compound; symmetry; case; functional; remark; result
Cs2US2F2; C2/m; -; r2SCAN+rVV10; -; net magnetization 0.00 Bohr magnetons per atom
galena (PbS); Fm3̄m, no. 225; Cr at an interstitial site (Crᵢ), in the growth environment that most promotes this defect; r2SCAN+rVV10 with HSE06 band edges; further charges may be stable; "E_f(q = +4, E_F = E_VBM) 1.14 eV; E_f(q = +3, E_F = E_VBM) 0.93 eV; E_f(q = +2, E_F = E_VBM) 0.96 eV; E_f(q = +1, E_F = E_VBM) 1.28 eV"
tetragonal CrCu₂; I4/mmm, no. 139; in the unit cell of CrAu₂; DFT (PBEsol); -; net magnetization 0.00 Bohr magnetons per atom
naldrettite (Pd₂Sb); -; -; DFT (r2SCAN); -; "reflectance at 450 nm 52 %; reflectance at 550 nm 56 %; reflectance at 633 nm 61 %; reflectance at 650 nm 62 %"
rhombohedral MgAl₂S₄; R3̄m, no. 166; -; r2SCAN+rVV10; -; "F_vib including zero-point energy at 50 K 51 meV atom⁻¹; F_vib including zero-point energy at 100 K 49 meV atom⁻¹; F_vib including zero-point energy at 200 K 38 meV atom⁻¹; F_vib including zero-point energy at 298 K 19 meV atom⁻¹; F_vib including zero-point energy at 600 K -81 meV atom⁻¹; F_vib including zero-point energy at 1000 K -270 meV atom⁻¹"
C3H5CuN4S; P21/c; -; r2SCAN+rVV10; -; "Cu 3d electron count per atom (filled states) 9.7; centroid of the occupied Cu 3d PDOS (E_VBM = 0) -1.04 eV; C 2p electron count per atom (filled states) 2.7; centroid of the occupied C 2p PDOS (E_VBM = 0) -5.88 eV; N 2p electron count per atom (filled states) 3.0; centroid of the occupied N 2p PDOS (E_VBM = 0) -5.33 eV"
orthorhombic CuAlTe₂; Pna2₁, no. 33; H at an interstitial site (Hᵢ); r2SCAN, against HSE06's band edges; -; "donor energy level below the bottom of the conduction band 1.65 eV; defect acceptor level above the valence band edge 0.50 eV; deepest defect level measured from the nearest band edge 0.50 eV; defect formation energy of interstitial hydrogen in the +1 charge state for E_F at the top of the valence band 1.34 eV"
trigonal InCrTeO₆; P3̄1c, no. 163; -; r2SCAN+U; -; net magnetization 0.00 Bohr magnetons per atom